First-principles data

formula, space group, theory, result
MoLiKO4, No. 9, r2SCAN meta-GGA, conventional cell volume (28 atoms) 462.8 Å³
InMg2Ba5, No. 55, r2SCAN meta-GGA, volume of the unit cell (16 atoms) 737.1 Å³; volume per atom 46.07 Å³
Nb2Ni, Fmmm, mBEEF, unit cell volume 181.0 Å³; number of atoms in the cell 12
Al3CdY3Ge2, No. 189, PET-MAD-S 1.6 (machine-learned potential), unit cell volume (9 atoms) 188.5 Å³; volume per atom 20.94 Å³